Formula	Space group	Functional	Result
orthorhombic Ca₃AlSb₃	Pnma	r²SCAN+rVV10	nearest neighbours (Al–Sb) 2.70 Å; nearest neighbours (Ca–Sb) 3.11 Å
Na2AuP	Cmcm	HSE06	net moment 0.00 μB/atom